At the r2SCAN level, a film of YTe on 6H-SiC(0001) shows a γ_int of 1.47 J m⁻².
According to r2SCAN, NiAs on β-Ga2O3(-201) has a γ_int of 1.45 J m⁻².
At the r2SCAN level, TaB2 on O-terminated diamond(001) shows a γ_int of -3.59 J m⁻².
According to r2SCAN, a film of TaPd3 on β-Ga2O3(010) has a γ_int of 1.07 J m⁻².